DFT results

Rb5PSe4Cl2 (Amm2) by r2SCAN+rVV10 => energy above hull 73 meV/atom, cohesive energy 3.15 eV/atom, density 3.26 g/cm³
Mg(VO)2(PO4)2 (P2_1/c, no. 14) by r2SCAN+U => energy above hull 0.0 meV/atom, density 3.39 g/cm³
TlIrH2Cl8 (P-1, no. 2) by r2SCAN+rVV10 => energy above hull 41 meV/atom, cohesive energy 2.86 eV/atom, density 4.17 g/cm³, formation energy with spin-orbit coupling -0.766 eV/atom
terbium rhodium bromide Tb6RhBr10 (P-1, no. 2) by r2SCAN+rVV10 (remark: 4f levels left out) => energy above hull 0.0 meV/atom, density 5.88 g/cm³, net moment without 4f moments 1 μB per formula unit